Simulation summary

[r2SCAN with HSE06 band edges] Ta2Ni3S8 in Pbam, Cl on S's site, site 4h at 0.08 0.36 0.5 (remark: further charges may be stable): unpaired electron count at charge +1 = 0.00, unpaired electron count at charge 0 = 1
[r2SCAN with HSE06 band edges] BaAg2MgV2O8 in P-3, V vacancy: unpaired electron count at charge 0 = 3, unpaired electron count at charge -1 = 0.00, unpaired electron count at charge -4 = 1, unpaired electron count at charge -5 = 0.00
[r2SCAN with HSE06 band edges] ScInO3 in R-3, Zr on Sc's site (remark: further charges may be stable): unpaired electron count at charge +1 = 0.00, unpaired electron count at charge 0 = 1
[r2SCAN with HSE06 band edges] Ti2Rh2SbAs in Pm, O on As's site, site 1a at 0.25 0 0.24 (remark: further charges may be stable): unpaired electron count at charge 0 = 1, unpaired electron count at charge -1 = 0.00, unpaired electron count at charge -2 = 1, unpaired electron count at charge -3 = 0.00
[r2SCAN with HSE06 band edges] Ca3Al2As4 in C2/c, Al vacancy (remark: further charges may be stable): unpaired electron count at charge +1 = 0.00, unpaired electron count at charge -1 = 0.00, unpaired electron count at charge -2 = 1, unpaired electron count at charge -3 = 0.00
[r2SCAN with HSE06 band edges] LaNbO4 in I41/a, tetragonal, oxygen monovacancy (VO): unpaired electron count at charge +2 = 0.00, unpaired electron count at charge +1 = 1, unpaired electron count at charge 0 = 0.00, unpaired electron count at charge -1 = 1
[r2SCAN with HSE06 band edges] CaSc2O4 in Cmcm, orthorhombic, fluorine substituting for oxygen (FO), 4c site (0, 0.45, 0.25) (remark: further charges may be stable): unpaired electron count at charge +1 = 0.00, unpaired electron count at charge 0 = 1
[r2SCAN+rVV10 with HSE06 band edges] GeSiS3 in P21/c, Si on Ge's site (remark: further charges may be stable): unpaired electron count at charge +2 = 0.00, unpaired electron count at charge +1 = 1, unpaired electron count at charge 0 = 0.00, unpaired electron count at charge -2 = 0.00